Within PBEsol, an In(Cd) center in cadmium oxide in Fm3̄m (25% In doping) is found to have a density of states within about 0.4 eV of the Fermi level of 0.124 states/eV per atom.
Within an independent-particle absorption spectrum (r²SCAN, shifted to HSE06's gap), titanium disulfide in P3̄m1 (gap: HSE06, wavelength: 589, thickness: 500) is found to have a calculated height of the onset of absorption above the band gap of 0.36 eV, a refractive index at 589 nm of 2.87 and a birefringence at 589 nm of 0.741.
Hf₂Al₃ in Fdd2 was studied in r2SCAN, where its formation energy equals -0.48 eV/atom.
Within HSE06, NaSrP in P63/mmc is found to have a calculated band gap of 1.51 eV.
Within r2SCAN, LaAgSi in P6̄m2 is found to have a density of 6.39 g/cm³, an energy above competing phases of 42 meV/atom, a cohesive energy of 4.40 eV/atom and a states at Fermi level of 0.50 per eV per atom.
C15 Laves phase BaPd2 in Fd-3m was studied in r2SCAN, where its formation energy equals -0.65 eV/atom.
Cs3TlMo2O8 in P-3m1 (gap: HSE06, wavelength: 589, thickness: 500) was studied in r2SCAN, where its calculated Kane energy of the transition across the least direct gap equals 1.38 eV.
Within HSE06, K₃NaH₄ in R3̄m is found to have a calculated band gap of 4.47 eV.
Within rev-vdW-DF2, an atomically thin sheet of SnGeSSe in Pmc2₁ (2-layer) (remark: doubtful) is found to have a cleavage energy of 0.52 J/m2.
a (111̄)-oriented barium uranate surface in P2₁/c was studied in r²SCAN+rVV10, where its surface energy equals 0.79 J/m2.
NiAs-type scandium monotelluride (+2.4% axial strain in the [0001] direction) was studied in r2SCAN (remark: without LO-TO splitting), where its highest zone-center phonon frequency equals 207 cm-1.
Within PET-OMAD-S (machine-learned potential), ScGaN2 in R-3m (+2% biaxial strain in the (0001) plane) is found to have a volume of 10.6 Å³/atom.
Within rVV10, MoS3 in P21/m is found to have a lowest optical phonon at the zone centre (negative if imaginary) of 69.50 cm⁻¹.
Within PBE, ZrTaN₂ in P6̄m2 is found to have a calculated band gap of 0.00 eV.
Within r²SCAN, averaged at 300 K, HgCd(CO3)2 in P2 is found to have a mean hole mass of 2.43 mₑ.
Within r²SCAN+U, Cs₄K₃NiO₂(O₂)₃ in P1̄ (remark: the magnetic order is undecided) is found to have a largest atomic moment of 0.79 μB, a magnetisation of 0.02 T and a size of the spin polarisation at Fermi level of 92 %.